Calculated properties

1. In₂TeS [Pmn2₁]: r2SCAN (remark: doubtful: it relaxed to a cell whose proportions differ from the given one's by over 8%) conventional cell volume 240.7 Å³, number of atoms in the cell 8